Calculated properties

According to r2SCAN with spin–orbit coupling, electrons in Ba2TiSe4 (space group P21/m) has a Seebeck coefficient at 600 K (doping 1e+18 per cm³) of -688 μV/K, a Seebeck coefficient at 600 K (doping 1e+19 per cm³) of -490 μV/K, a Seebeck coefficient at 600 K (doping 1e+20 per cm³) of -292 μV/K and a Seebeck coefficient at 600 K (doping 1e+21 per cm³) of -110 μV/K.
At the r2SCAN+rVV10 with HSE06 band edges level, an O substitutional on Se in indium selenide (InSe3) (space group P1) (1a (0.56, 0.9, 0.86)) (remark: further charges may be stable) shows a unpaired electrons (charge +1) of 1, a unpaired electrons (charge 0) of 0.00 and a unpaired electrons (charge -2) of 0.00.
At the DFT-r2SCAN level, Eu2TeF2 (space group I4/mmm) shows an electron density of states mass of 0.32 m_e, an effective density of conduction states at 300 K of 4.6e+18 per cm³, a distance to the next conduction band of its spin of 0.73 eV, a distance to the conduction bottom of the other spin of 0.72 eV, a hole density of states mass of 33 m_e and an effective density of valence states at 300 K of 4.8e+21 per cm³.
At the r2SCAN+U level, a chemically disordered alloy of Ni2Ge0.75Fe0.25O4 (space group Fd-3m) shows a formation energy of -1.52 eV/atom.
According to DFT-r2SCAN, Pb3MgS4 (space group I-43m) has a bulk modulus of 59 GPa.
At the r2SCAN shifted to the HSE06 gap level, Ag2Si2O5 (space group Pbcn) shows a refractive index at 589 nm (along a) of 1.77, a refractive index at 589 nm (along b) of 1.81 and a refractive index at 589 nm (along c) of 1.75.
At the DFT-r2SCAN level, lanthanum silver carbide (La2AgC) (space group Cmcm) shows an interband ε2 (0.5 eV) of 27, an interband ε2 (0.75 eV) of 15, an interband ε2 (1 eV) of 14, an interband ε2 (1.25 eV) of 15, an interband ε2 (1.5 eV) of 21 and an interband ε2 (2 eV) of 22.
According to r2SCAN+rVV10 with HSE06 band edges, antifluorite Rh2P (111)/trigonal CaMg2N2 (0001) (remark: this method failed a lab check: a barrier's change between two metals on one substrate) has an electron barrier of 2.71 eV and a hole barrier of 0.60 eV.
At the DFT-HSE06 level, a (101)-oriented surface of silver magnesium aluminum telluride (AgMg2AlTe4) (space group I-42m) (half a layer of Ag termination above Te, from the bulk band edges) shows a surface ionization energy of 5.92 eV.
According to r2SCAN-L, a sheet of PdSeS (space group P3m1) (3 layers) (remark: doubtful) has a work function of 4.89 eV.
At the DFT-r2SCAN level, sodium silver plutonium sulfide (Na3AgPu2S6) (space group C2/m) shows an energy above hull of 10 meV/atom, a cohesive energy of 4.03 eV/atom, a density of 5.28 g/cm³ and a formation energy with spin-orbit coupling of -1.520 eV/atom.
At the DFT-r2SCAN level, LaMn6Al6 intermetallic (space group Imm2) shows a field gradient Vzz (La) of -5.33 ×10²¹ V/m², a field gradient's asymmetry (La) of 0.98, a quadrupole coupling size (La) of 26.6 MHz and a highest NQR line (La) of 5.10 MHz.
According to TM, Heusler MnCu2Sb has a volume of 14.6 Å³/atom.
According to r2SCAN+U, thallium calcium chromium fluoride (TlCaCrF6) (space group Imma) has a sizes of spin moments (with spin-orbit coupling, Cr) of 2.39 μB and a net spin moment (with spin-orbit coupling) of 3.00 μB per formula unit.
At the r2SCAN with HSE06 band edges level, a Zr substitutional on Hf in trihafnium tetranitride (space group C2/m) (Wyckoff position 4i (0.23, 0, 0.73), at the chemical potential limit that most favours the defect) shows a formation energy with Fermi level at valence band top (charge 0) of 0.20 eV.
According to r2SCAN+rVV10, C13H24N2O (space group P2/c) has a nearest neighbours (H–N) of 1.02 Å, a nearest neighbours (C–H) of 1.09 Å and a nearest neighbours (C–O) of 1.25 Å.
At the r2SCAN+rVV10 with HSE06 band edges level, a F substitutional on Se in ordered BaSe0.5S0.5 (space group R-3m) (defect formation energy minimized over growth conditions) (remark: further charges may be stable) shows a formation energy with Fermi level in mid gap of -0.60 eV.
At the DFT-r2SCAN level, zirconium iron platinum antimonide (Zr2FePtSb2) (space group I-42d) shows a volume of 20.2 Å³/atom.
According to r2SCAN+rVV10, tetragonal CuBSe2 (101) on cubic GaAs (110) has a work of separation of 0.838 J/m², a shortest distance across of 2.26 Å and an interface dipole of 0.00409 eV.
According to DFT-r2SCAN, scandium molybdenum gallium carbide (Sc2Mo4Ga3C3) (space group C2/c) has a mean Bader basin volume (Sc) of 10.8 Å³, a mean Bader basin volume (Mo) of 14.3 Å³, a mean Bader basin volume (Ga) of 19.0 Å³ and a mean Bader basin volume (C) of 10.8 Å³.
At the HSE03 level, manganese cobalt germanide (Mn2CoGe) (space group P4/mmm) (remark: doubtful: it relaxed to a cell whose proportions differ from the given one's by over 8%) shows a volume of 14.9 Å³/atom.
According to DFT-r2SCAN, CaLa5N6 (space group C2/m) has a states at the Fermi level of 0.23 per eV per atom.
According to HSE12s, a (110)-oriented surface of HfPd2Au intermetallic (space group P4/mmm) (12.1 Å thick film) (remark: doubtful: it includes the strain energy of another functional's geometry) has a surface energy of 1.39 J/m2.
At the r2SCAN+rVV10 level, barium lanthanum iodide (BaLaI4) (space group C2/c) shows an interband ε2 (0.5 eV) of 1.1, an interband ε2 (0.75 eV) of 0.78, an interband ε2 (1 eV) of 0.69, an interband ε2 (1.25 eV) of 1.3, an interband ε2 (1.5 eV) of 2.5 and an interband ε2 (2 eV) of 1.4.